YHf2N3 (space group P-3m1); anisotropic Eliashberg theory in r2SCAN; anisotropic Migdal–Eliashberg critical temperature Tc calculated with r²SCAN 4.6 K